Formula & Symmetry & Theory & Result \\
\hline
barium silver aluminum sulfide BaAg2AlS4 & I-42m & r²SCAN & volume of the conventional unit cell 366.7 Å³; number of atoms in the cell 16 \\
rubidium potassium aluminum fluoride RbKAl2F8 & Cmmm & PBEsol & unit cell volume 322.8 Å³; number of atoms in the cell 24 \\
CsHg2TlTe2Se2 & C2 & PBEsol+D3(BJ) & conventional cell volume 532.4 Å³; number of formula units Z 2; volume per atom 33.27 Å³ \\
Sc2AsSe & C2/m & HSE03 & unit cell volume 163.1 Å³; number of formula units Z 2 \\
hafnium titanium bismuth antimonide Hf2Ti2BiSb & I4mm & PBEsol & unit cell volume (12 atoms) 242.3 Å³ \\
manganese cobalt sulfide MnCoS2 & P-4m2 & rev-vdW-DF2 & volume of the unit cell (Z = 1) 64.23 Å³; volume per atom 16.06 Å³ \\
Cr3Al4 & I4/mmm & PBEsol & volume of the conventional unit cell 185.1 Å³; number of formula units Z 2; volume per atom 13.22 Å³ \\
Ti3Hf2C2N3 & I4/mmm & optB86b-vdW & conventional cell volume (20 atoms) 214.8 Å³ \\
InTe2 & Cmcm & r2SCAN+rVV10 & cell volume V 369.5 Å³; number of atoms in the cell 12 \\
intermetallic Ti2CuSn & P4/mmm & HSE06 & cell volume (4 atoms) 66.01 Å³; volume per atom 16.50 Å³ \\
Li8PbO6 & R-3 & SevenNet-l3i5+D3(BJ) (machine-learned potential) & unit cell volume (hexagonal axes, Z = 3) 409.8 Å³ \\
manganese molybdenum oxide Mn2Mo3O8 & R3m & r2SCAN+U+rVV10 & conventional cell volume (hexagonal axes) 459.8 Å³; number of atoms in the cell 39 \\
intermetallic Pt2Sn5 & R-3m & r2SCAN+rVV10 & unit cell volume (hexagonal axes) 491.7 Å³; number of formula units Z 3; volume per atom 23.41 Å³ \\
C3H5N3O8 & Cmc2_1 & r2SCAN+D3(BJ) & unit cell volume 756.6 Å³; number of atoms in the cell 76 \\
barium copper germanide BaCuGe3 & Fmm2 & LDA & unit cell volume (Z = 4) 401.2 Å³ \\
Cu4In4Te3SeS4 & P1 & PBEsol & cell volume V 387.0 Å³; number of formula units Z 1 \\
rubidium chloride RbCl2 & I4/mmm & r²SCAN & conventional cell volume (12 atoms) 423.5 Å³; volume per atom 35.29 Å³ \\
cesium rubidium lithium sulfide CsRbLi2S2 & P4mm & r²SCAN & conventional cell volume 149.8 Å³; number of formula units Z 1 \\
niobium gallium carbide Nb2GaC & P6_3/mmc & LDA & unit cell volume (8 atoms) 110.5 Å³ \\
Li5AlHF7 & P2_13 & r²SCAN & cell volume (Z = 4) 531.4 Å³ \\
Rh2IrPt2 & Immm & r²SCAN & volume of the unit cell 144.3 Å³; number of formula units Z 2; volume per atom 14.43 Å³ \\
copper mercury gallium selenide CuHg2GaSe4 & I-4 & r²SCAN & volume of the conventional unit cell (16 atoms) 405.9 Å³ \\
Mg4Te3Se & Pmn2_1 & r²SCAN & unit cell volume 508.3 Å³; number of atoms in the cell 16 \\
Ge9Si5 & R3m & Tersoff (force field) & conventional cell volume (hexagonal axes) 909.3 Å³; number of atoms in the cell 42 \\